Q: What does HSE06 give for ScGdO₂ (R3̄m)?
A: The volume of the conventional unit cell (hexagonal axes) is 208.9 Å³ and the number of atoms in the cell is 12.

Q: What does optB88-vdW give for InGaSSe (R3m)?
A: The volume of the conventional unit cell (hexagonal axes) is 284.0 Å³ and the number of formula units Z is 3.

Q: What does rVV10 give for bcc argon (Im3̄m)?
A: The volume of the conventional unit cell is 68.55 Å³ and the number of atoms in the cell is 2.

Q: What does optB88-vdW give for AlTiIrW (F4̄3m)?
A: The volume of the conventional unit cell is 243.9 Å³, the number of atoms in the cell is 16 and the volume per atom is 15.24 Å³.

Task: estimate the r2SCAN result for SnPd₂Mg (Fm3̄m).
Answer: volume of the conventional unit cell 267.2 Å³ and number of atoms in the cell 16

Q: What does HISS give for TaAl₂C₂ (Immm)?
A: The volume of the conventional unit cell is 117.0 Å³ and the number of formula units Z is 2.

Q: What does r2SCAN give for CuRuTi₂ (P4/mmm)?
A: The volume of the conventional unit cell is 57.36 Å³ and the number of formula units Z is 1.

Q: What does PBE give for BeNi3Al2 (Cmmm)?
A: The volume of the conventional unit cell is 133.7 Å³ and the number of formula units Z is 2.

Q: What does r2SCAN+rVV10 give for Cd₂Cu₂Cs₂Se₃S (Cm)?
A: The volume of the conventional unit cell is 564.2 Å³, the number of atoms in the cell is 20 and the volume per atom is 28.21 Å³.

Task: estimate the rev-vdW-DF2 result for GeZnO₂ (Pmma).
Answer: volume of the conventional unit cell 124.3 Å³ and number of formula units Z 2

Q: What does r2SCAN+rVV10 give for GaZn₂Se₃Br (P1)?
A: The volume of the conventional unit cell is 681.5 Å³ and the number of atoms in the cell is 28.

Task: estimate the PBE result for PbSnSSe (R3m).
Answer: volume of the conventional unit cell (hexagonal axes) 332.8 Å³, number of atoms in the cell 12 and volume per atom 27.73 Å³

Q: What does PBEsol give for TlIrZrMg (F4̄3m)?
A: The volume of the conventional unit cell is 287.4 Å³ and the number of atoms in the cell is 16.

Q: What does optB88-vdW give for K2Ag2ThS4 (C2/m)?
A: The volume of the conventional unit cell is 449.6 Å³ and the number of atoms in the cell is 18.

Q: What does vdW-DF2 give for HfSnSe4 (P2/m)?
A: The volume of the conventional unit cell (6 atoms) is 175.9 Å³ and the volume per atom is 29.32 Å³.

Q: What does r2SCAN give for ZrMo2O8 (P-3m1)?
A: The volume of the conventional unit cell is 184.1 Å³ and the number of atoms in the cell is 11.

Task: estimate the r2SCAN+U result for Ba3Cr(BO3)3 (R-3).
Answer: volume of the conventional unit cell (hexagonal axes, Z = 6) 1263 Å³

Task: estimate the PBEsol result for CaMnF6 (C2/m).
Answer: volume of the conventional unit cell 245.4 Å³, number of atoms in the cell 16 and volume per atom 15.34 Å³

Q: What does r2SCAN give for In₂BPSb₂ (I4̄m2)?
A: The volume of the conventional unit cell (Z = 2) is 311.4 Å³.

Task: estimate the r2SCANh result for V₂Mg₃O₅ (C2/m).
Answer: volume of the conventional unit cell (20 atoms) 190.2 Å³

Q: What does PBEsol give for GdNi3B (Pm-3m)?
A: The volume of the conventional unit cell is 63.41 Å³ and the number of formula units Z is 1.

Task: estimate the PBEsol result for Ga₃Ru₂Mg₂ (C2/m).
Answer: volume of the conventional unit cell (14 atoms) 228.8 Å³ and volume per atom 16.34 Å³

Task: estimate the r2SCAN result for VMoN2 (P4/mmm) (remark: doubtful).
Answer: volume of the conventional unit cell 38.83 Å³, number of formula units Z 1 and volume per atom 9.706 Å³

Q: What does r2SCAN give for SnHgLi₂S₃Te (Cm)?
A: The volume of the conventional unit cell is 402.6 Å³ and the number of atoms in the cell is 16.